First-principles data

VZrTaO6 (No. 102) by r²SCAN (remark: other calculations of this phase find no net moment) -> magnetic moment per formula unit 2.00 μB
La2FeAlO6 (No. 148) by PBE (remark: other calculations of this phase find no net moment) -> magnetic moment per formula unit 5.00 μB
LuCuO3 (No. 33) by r²SCAN+U -> magnetic moment per formula unit 0.00 μB
BiAl3S3 (No. 160) by r²SCAN+rVV10 -> magnetic moment per formula unit 0.00 μB
Y2Co12Ni5 (No. 8) by PBEsol -> magnetic moment per formula unit 20.17 μB
EuI3 (No. 63) by r²SCAN+rVV10 (remark: the magnetic order is undecided) -> magnetic moment per formula unit 6.18 μB
Pa2CBr (R-3m) by r²SCAN+rVV10 -> magnetic moment per formula unit 0.00 μB
Cs2Ag2TiTe4 (P42/mcm) by r²SCAN+rVV10 -> magnetic moment per formula unit 0.00 μB